DFT results

compound, symmetry, theory, result
Y2Cu2Bi, P4/mbm, r²SCAN, mean Bader charge (Y) 1.60 e; mean Bader charge (Cu) -1.08 e; mean Bader charge (Bi) -1.04 e
CaNiUS3, Cmcm, r²SCAN, mean Bader charge (Ca) 1.53 e; mean Bader charge (Ni) 0.21 e; mean Bader charge (U) 1.94 e; mean Bader charge (S) -1.22 e
La3TeO6Cl3, P63/m, r²SCAN, mean Bader charge (La) 2.21 e; mean Bader charge (Te) 3.29 e; mean Bader charge (Cl) -0.75 e; mean Bader charge (O) -1.28 e
Rb2IrH7, C2/c, r²SCAN, mean Bader charge (Rb) 0.84 e; mean Bader charge (Ir) 0.29 e; mean Bader charge (H) -0.28 e
LaMgRh2Si2, P-3m1, r²SCAN, mean Bader charge (La) 1.55 e; mean Bader charge (Mg) 1.61 e; mean Bader charge (Rh) -1.37 e; mean Bader charge (Si) -0.21 e
ZrOsP, P-62m, r²SCAN, mean Bader charge (Zr) 1.68 e; mean Bader charge (Os) -0.66 e; mean Bader charge (P) -1.02 e
CH5Br3SZn, P1, r²SCAN+rVV10, mean Bader charge (Zn) 1.01 e; mean Bader charge (C) -0.16 e; mean Bader charge (H) 0.13 e; mean Bader charge (S) 0.24 e; mean Bader charge (Br) -0.58 e
Ra3Cu2H8, R-3m, r²SCAN, mean Bader charge (Ra) 1.45 e; mean Bader charge (Cu) 0.16 e; mean Bader charge (H) -0.58 e
CaCdSnCl6, P-31c, r²SCAN+rVV10, mean Bader charge (Ca) 1.60 e; mean Bader charge (Cd) 1.23 e; mean Bader charge (Sn) 1.40 e; mean Bader charge (Cl) -0.70 e
La4Cu3Sb8, I-42m, r²SCAN+rVV10, mean Bader charge (La) 1.51 e; mean Bader charge (Cu) -0.18 e; mean Bader charge (Sb) -0.69 e
CsKCo2Br6, C2/c, r²SCAN+U+rVV10, mean Bader charge (Cs) 0.86 e; mean Bader charge (K) 0.84 e; mean Bader charge (Co) 1.10 e; mean Bader charge (Br) -0.65 e
La2Sc2Ga2O, I4/mmm, r²SCAN, mean Bader charge (La) 1.32 e; mean Bader charge (Sc) 1.49 e; mean Bader charge (Ga) -2.06 e; mean Bader charge (O) -1.51 e
ScZr2, C2/m, r²SCAN, mean Bader charge (Sc) 1.09 e; mean Bader charge (Zr) -0.55 e
Li4HgCl6, Cm, r²SCAN+rVV10, mean Bader charge (Li) 0.92 e; mean Bader charge (Hg) 0.94 e; mean Bader charge (Cl) -0.77 e
Fe2Ni3Rh4, C2/m, r²SCAN, mean Bader charge (Fe) 0.56 e; mean Bader charge (Ni) 0.08 e; mean Bader charge (Rh) -0.34 e
Sc6Co2Pd, Immm, r²SCAN, mean Bader charge (Sc) 1.15 e; mean Bader charge (Co) -2.11 e; mean Bader charge (Pd) -2.67 e